Calculated properties

With RPA, on RPBE's structures, we obtain for the (110) surface of SrMg8Ag4 (I4/mmm) (sites: 1) a hydrogen adsorption energy in the random phase approximation of -0.29 eV. Calculations on the Y2Co3Ru3B4 (10-10) surface (P6/mmm) (sites: 1) with RPA, on RPBE's structures yield a hydrogen adsorption energy in the random phase approximation of -1.06 eV.